Ge2VO6 (P42/mnm), element: Ge | harmonic phonons in HSE06 (with PBEsol+U's Born charges) | lowest HSE06 optical phonon frequency at Γ (negative if imaginary): 156 cm-1 | highest Γ-point phonon frequency without LO-TO splitting (HSE06): 854 cm-1 | lowest phonon frequency at cell-doubling wavevectors (HSE06, negative if imaginary): 93 cm-1 | HSE06 most negative phonon frequency (0 if no imaginary modes): 0 cm-1 | maximum phonon frequency (HSE06): 856 cm-1 | average phonon frequency (HSE06): 446 cm-1